Computed values

Q: What does r2SCAN meta-GGA give for tetragonal SrAg2Ge2 [I4/mmm]?
A: The volume of the conventional unit cell (10 atoms) is 214.9 Å³.

Task: estimate the r2SCAN meta-GGA result for orthorhombic NiPdGe2 [Pmc21].
Answer: unit cell volume 117.6 Å³, number of atoms in the cell 8 and volume per atom 14.70 Å³

Q: What does r2SCAN meta-GGA give for Ga4Sb3P [P-43m]?
A: The cell volume V is 212.1 Å³ and the number of formula units Z is 1.

Q: What does revTPSS give for tetragonal In2PSb [P-4m2]?
A: The cell volume is 121.3 Å³, the number of formula units Z is 1 and the volume per atom is 30.33 Å³.

Task: estimate the r2SCAN+rVV10 result for rhombohedral VPt2Sb3 [R-3].
Answer: cell volume V (hexagonal axes, Z = 6) 811.1 Å³ and volume per atom 22.53 Å³

Task: estimate the r2SCAN meta-GGA result for monoclinic Si3P2 [C2/m].
Answer: volume of the unit cell (20 atoms) 423.8 Å³ and volume per atom 21.19 Å³

Task: estimate the HSE06 hybrid DFT result for Sr3TiSn2O9 [P-3m1].
Answer: unit cell volume (15 atoms) 192.2 Å³

Task: estimate the SevenNet-0+D3(BJ) (machine-learned potential) result for monoclinic ZrSn4S2Se8 [Cm].
Answer: conventional cell volume (Z = 2) 733.9 Å³ and volume per atom 24.46 Å³

Task: estimate the r2SCAN meta-GGA result for monoclinic CuCmS2 [P21/c].
Answer: unit cell volume 309.4 Å³, number of atoms in the cell 16 and volume per atom 19.34 Å³

Task: estimate the DFT (PBE) result for monoclinic Er2Fe14Ga3C2 [C2/m].
Answer: unit-cell volume (Z = 2) 530.9 Å³

Q: What does r2SCAN meta-GGA give for monoclinic Y2ScTiGe2 [Cm]?
A: The unit-cell volume (24 atoms) is 533.3 Å³ and the volume per atom is 22.22 Å³.

Task: estimate the r2SCAN+rVV10 result for tetragonal PdIn2 [I4/mcm].
Answer: unit cell volume (Z = 4) 241.8 Å³ and volume per atom 20.15 Å³

Task: estimate the PET-MAD-S 1.6 (machine-learned potential) result for monoclinic PbSi11 [Cm].
Answer: volume of the conventional unit cell 517.0 Å³, number of atoms in the cell 24 and volume per atom 21.54 Å³

Task: estimate the N12 result for SrTeO4 [R-3m].
Answer: cell volume (hexagonal axes, 18 atoms) 225.3 Å³

Q: What does PET-MAD-S 1.6 (machine-learned potential) give for tetragonal Sc4AuCu3 [P4/mmm]?
A: The conventional cell volume is 141.7 Å³ and the number of formula units Z is 1.

Q: What does r2SCAN meta-GGA give for CuSc16Ti14N28 [P2/m]?
A: The unit cell volume (Z = 1) is 636.0 Å³.